Crystal & Symmetry & Method & Principal EFG component Vzz at the Hf site [×10²¹ V/m²] & Electric field gradient asymmetry η at the hafnium nucleus & Absolute value of eQV_zz/h at the hafnium nucleus [MHz] & Highest-frequency Hf NQR line [MHz] \\
\hline
K2Y2HfSe6 & C2/m & r²SCAN+rVV10 & -2.11 & 0.99 & 172 & 33.0 \\